Computed values

Task: estimate the r²SCAN result for ZrCoBi (F-43m).
Answer: largest longitudinal component of the piezoelectric stress tensor in any direction 0.91 C m⁻², longitudinal piezoelectric d constant maximised over direction 8.1 pC/N, largest shear component of the piezoelectric strain tensor 14.1 pC/N, absolute value of the hydrostatic piezoelectric modulus dh 0.0 pC/N, longitudinal g_max 31.1 mV m/N and max. coupling kt² 1.6 %

Q: What does r2SCAN+rVV10 and r2SCAN give for CaLa2Te4 (I-42d)?
A: The largest longitudinal component of the piezoelectric stress tensor in any direction is 0.32 C m⁻², the longitudinal piezoelectric d constant maximised over direction is 7.4 pC/N, the largest shear component of the piezoelectric strain tensor is 14.1 pC/N, the absolute value of the hydrostatic piezoelectric modulus dh is 0.0 pC/N, the longitudinal g_max is 38.7 mV m/N and the max. coupling kt² is 0.7 %.